Computed values

Pb5Sb (space group R32) by SevenNet-l3i5 (machine-learned potential) → unit cell volume (hexagonal axes) 563.5 Å³, number of formula units Z 3
NaYO2 (space group R3m, No. 160) by HSE → unit cell volume (hexagonal axes, Z = 3) 171.1 Å³
Ga3P2Sb (space group Cm, No. 8) by PET-OMAD-S (machine-learned potential) → unit cell volume 543.4 Å³, number of atoms in the cell 24, volume per atom 22.64 Å³
LaAlTa2O8 (space group P2, No. 3) by SevenNet-l3i5+D3(BJ) (machine-learned potential) → unit cell volume 146.3 Å³, number of formula units Z 1
La2C2I (space group P-1, No. 2) by r²SCAN → unit cell volume (Z = 3) 363.9 Å³
Mn2PCl (space group R-3m, No. 166) by SevenNet-0 (machine-learned potential) (remark: not the ground state) → unit cell volume (hexagonal axes, Z = 3) 216.7 Å³
InGaSb2 (space group P3m1, No. 156) by DFT-LDA → unit cell volume (8 atoms) 246.3 Å³
monoclinic TaNi3 by RPBE → unit cell volume 202.6 Å³, number of atoms in the cell 16